Simulation summary

- CdKSb (Pnma, orthorhombic): r2SCAN+rVV10 mean electron mass 0.06 m_e
- Ge4Se2SnTe3 (Cm, monoclinic): PBEsol (remark: doubtful: the gap is so narrow that the bands may be inverted) mean electron mass 0.10 m_e